Computed values

According to DFT (r2SCAN), KNbF6 (P42/mcm) has a cell volume V of 267.8 Å³ and a number of formula units Z of 2.